Task: estimate the r²SCAN result for TaNb5 (#65).
Answer: smallest niobium–niobium separation d_min 2.83 angstrom and distance between the nearest tantalum and niobium atoms 2.87 angstrom

Task: estimate the r²SCAN result for Mg3PdGa12 (#123).
Answer: smallest gallium–gallium separation d_min 2.78 angstrom, distance between the nearest palladium and gallium atoms 2.78 angstrom and distance between the nearest magnesium and gallium atoms 2.91 angstrom

Task: estimate the r²SCAN result for TaRhPt2 (#139).
Answer: smallest platinum–platinum separation d_min 2.75 angstrom and distance between the nearest tantalum and rhodium atoms 2.75 angstrom

Task: estimate the r2SCAN+rVV10 result for CsKAuP (#11).
Answer: distance between the nearest gold and phosphorus atoms 2.40 angstrom, distance between the nearest potassium and phosphorus atoms 3.37 angstrom and distance between the nearest cesium and potassium atoms 3.52 angstrom